Computed values

- EuIn30SnAs32 (P-43m): r²SCAN+rVV10 (remark: the magnetic order is undecided) magnetic moment per atom 0.11 μ_B/atom